DFT results

formula & symmetry & method & S_vib(50 K) [J/(mol K)] & S_vib(100 K) [J/(mol K)] & S_vib(200 K) [J/(mol K)] & S_vib(298 K) [J/(mol K)] & S_vib(600 K) [J/(mol K)] & S_vib(1000 K) [J/(mol K)] & observed \\
\hline
KNd(SO4)2 & #2 & r2SCAN meta-GGA & 22 & 72 & 162 & 234 & 395 & 534 & - \\
Heusler Ru2TiSn & #225 & r2SCAN meta-GGA & 5.6 & 29.6 & 78.8 & 114.4 & 181.2 & 231.6 & - \\
YP3O9 (yttrium polyphosphate) & #9 & r2SCAN meta-GGA & 22 & 65 & 150 & 221 & 390 & 538 & - \\
tetragonal barium tungsten oxide (BaWO4) & - & r2SCAN meta-GGA & 20.4 & 55.2 & 113.4 & 156.0 & 245.4 & 317.4 & standard entropy 152 J/(mol K) (tetragonal) \\
CaLa2S4 (calcium lanthanum sulphide) & #122 & r2SCAN meta-GGA & 21.0 & 72.8 & 164.5 & 227.5 & 345.1 & 433.3 & - \\
KSn(C2O4)F & #14 & r2SCAN+rVV10 & 26.1 & 73.8 & 151.2 & 207.9 & 329.4 & 432.0 & - \\
barium lanthanum copper oxide (BaLaCuO4) & #107 & r2SCAN meta-GGA & 13.3 & 48.3 & 119.0 & 175.0 & 287.0 & 373.8 & - \\
Cs2Zr(IO3)6 & #148 & r2SCAN meta-GGA & 105 & 267 & 529 & 726 & 1134 & 1461 & - \\